Calculated properties

When Co3 Ni2 O8 [C2/m] is calculated with r²SCAN, the transmittance of daylight through a film 10 nm thick is 43 %, the plasmonic quality −ε1/ε2 at 633 nm is 0.00, the reflectance at 633 nm is 32 %, the contrast of the reflectance between polarisations at 633 nm is 11 points, the mean ε2 of the transitions between bands from 800 to 2500 nm is 12.1 and the mean absorption of a small sphere in water from 700 to 1350 nm is 6.7 μm² per μm³.